Computed values

* CaPd8Ga4 in I4/mmm: r2SCAN unscreened intraband plasma energy 4.33 eV, minimum unscreened ħω_p over polarizations 4.24 eV, plasmonic figure of merit −ε′/ε″ at 633 nm 0.42, solar absorptance of an opaque sample 35 %, visible transmittance T_vis at a film thickness of 10 nm 28 %, hyperbolic spectral bandwidth Δ(ħω) 0.00 eV
* Ti₃NiGa₂ in P4/mmm, No. 123: r2SCAN unscreened intraband plasma energy 3.51 eV, minimum unscreened ħω_p over polarizations 2.36 eV, first (lowest) plasmon energy 15.63 eV, solar absorptance of an opaque sample 45 %, visible transmittance T_vis at a film thickness of 10 nm 23 %, hyperbolic spectral bandwidth Δ(ħω) 0.00 eV
* Y₃Mg₃PtCuGa in P6̄, No. 174: r2SCAN unscreened intraband plasma energy 3.64 eV, minimum unscreened ħω_p over polarizations 2.74 eV, first (lowest) plasmon energy 12.61 eV, plasmonic figure of merit −ε′/ε″ at 633 nm 0.21, solar absorptance of an opaque sample 37 %, visible transmittance T_vis at a film thickness of 10 nm 23 %
* KTl₂Sb in Cmcm, No. 63: r²SCAN+rVV10 unscreened intraband plasma energy 1.93 eV, minimum unscreened ħω_p over polarizations 1.87 eV, first (lowest) plasmon energy 10.45 eV, solar absorptance of an opaque sample 53 %, visible transmittance T_vis at a film thickness of 10 nm 20 %, hyperbolic spectral bandwidth Δ(ħω) 0.00 eV
* SrAgAu₂In in I4̄m2, No. 119: r2SCAN unscreened intraband plasma energy 5.40 eV, minimum unscreened ħω_p over polarizations 5.01 eV, plasmonic figure of merit −ε′/ε″ at 633 nm 1.4, solar absorptance of an opaque sample 29 %, visible transmittance T_vis at a film thickness of 10 nm 38 %, hyperbolic spectral bandwidth Δ(ħω) 0.00 eV
* YSc₂ZrO in P4/mmm, No. 123: r2SCAN unscreened intraband plasma energy 2.39 eV, first (lowest) plasmon energy 8.11 eV, plasmonic figure of merit −ε′/ε″ at 633 nm 0.17, solar absorptance of an opaque sample 44 %, visible transmittance T_vis at a film thickness of 10 nm 33 %, mean interband ε″ (800–2500 nm) 36
* V₄Mo₂Ru₃ in P3̄m1, No. 164: r2SCAN unscreened intraband plasma energy 4.85 eV, minimum unscreened ħω_p over polarizations 4.44 eV, first (lowest) plasmon energy 10.76 eV, plasmonic figure of merit −ε′/ε″ at 633 nm 0.12, solar absorptance of an opaque sample 32 %, visible transmittance T_vis at a film thickness of 10 nm 11 %
* LaPd₂Al₄Si in P4/nmm, No. 129: r2SCAN unscreened intraband plasma energy 4.54 eV, minimum unscreened ħω_p over polarizations 2.95 eV, first (lowest) plasmon energy 14.85 eV, solar absorptance of an opaque sample 40 %, visible transmittance T_vis at a film thickness of 10 nm 31 %, hyperbolic spectral bandwidth Δ(ħω) 0.00 eV
* Sc₆BiP₂S₃ in C2/m, No. 12: r2SCAN unscreened intraband plasma energy 3.32 eV, minimum unscreened ħω_p over polarizations 2.34 eV, first (lowest) plasmon energy 18.08 eV, solar absorptance of an opaque sample 57 %, visible transmittance T_vis at a film thickness of 10 nm 46 %, hyperbolic spectral bandwidth Δ(ħω) 0.00 eV
* La₈Au₂Al in Imm2, No. 44: r2SCAN unscreened intraband plasma energy 1.82 eV, minimum unscreened ħω_p over polarizations 1.72 eV, first (lowest) plasmon energy 11.02 eV, plasmonic figure of merit −ε′/ε″ at 633 nm 0.53, solar absorptance of an opaque sample 34 %, visible transmittance T_vis at a film thickness of 10 nm 22 %
* Mg₃RuZn₈ in P3m1, No. 156: r2SCAN unscreened intraband plasma energy 2.44 eV, minimum unscreened ħω_p over polarizations 2.07 eV, first (lowest) plasmon energy 13.26 eV, plasmonic figure of merit −ε′/ε″ at 633 nm 0.00, solar absorptance of an opaque sample 36 %, visible transmittance T_vis at a film thickness of 10 nm 12 %
* YNi2Al2 in I4/mmm: r2SCAN unscreened intraband plasma energy 5.09 eV, minimum unscreened ħω_p over polarizations 4.62 eV, first (lowest) plasmon energy 15.05 eV, plasmonic figure of merit −ε′/ε″ at 633 nm 0.63, solar absorptance of an opaque sample 36 %, visible transmittance T_vis at a film thickness of 10 nm 40 %
* CoNi₂Al₃ in P4/mmm, No. 123: r2SCAN unscreened intraband plasma energy 6.18 eV, minimum unscreened ħω_p over polarizations 5.26 eV, first (lowest) plasmon energy 18.35 eV, solar absorptance of an opaque sample 42 %, visible transmittance T_vis at a film thickness of 10 nm 42 %, hyperbolic spectral bandwidth Δ(ħω) 0.00 eV
* YPt₂In₇ in I4/mmm, No. 139: r2SCAN unscreened intraband plasma energy 5.53 eV, minimum unscreened ħω_p over polarizations 4.34 eV, first (lowest) plasmon energy 12.51 eV, plasmonic figure of merit −ε′/ε″ at 633 nm 0.31, solar absorptance of an opaque sample 30 %, visible transmittance T_vis at a film thickness of 10 nm 21 %
* NbMoCo₆ in P6̄m2, No. 187: r2SCAN unscreened intraband plasma energy 3.27 eV, minimum unscreened ħω_p over polarizations 3.13 eV, first (lowest) plasmon energy 10.20 eV, solar absorptance of an opaque sample 35 %, visible transmittance T_vis at a film thickness of 10 nm 7 %, hyperbolic spectral bandwidth Δ(ħω) 0.00 eV
* MgHf₄GaC₂ in P6̄m2, No. 187: r2SCAN unscreened intraband plasma energy 4.03 eV, minimum unscreened ħω_p over polarizations 1.56 eV, first (lowest) plasmon energy 16.02 eV, plasmonic figure of merit −ε′/ε″ at 633 nm 0.06, solar absorptance of an opaque sample 47 %, visible transmittance T_vis at a film thickness of 10 nm 36 %